Simulation summary

DFT-r2SCAN gives GaSc₄SiO in Cmcm a bulk modulus of 100 GPa.

r2SCAN+rVV10 predicts that EuKGeS₄ in P2₁ has a bulk modulus of 24 GPa.

PET-MAD-S 1.6 (machine-learned potential) predicts that Au₃BaSi in I4mm has a bulk modulus of 75 GPa.

DFT-r2SCAN gives NdNiC in P42/mmc a bulk modulus of 133 GPa.

DFT-r2SCAN gives Be₄LiN₃ in P2₁ a bulk modulus of 156 GPa.

r2SCAN+rVV10 predicts that K3SnTe3 in P21/c has a bulk modulus of 16 GPa.

rVV10 gives BiAsSe₃ in R3m a bulk modulus of 41 GPa.

PET-MAD-S 1.6 (machine-learned potential) predicts that BaLiSb in P6̄m2 has a bulk modulus of 30 GPa.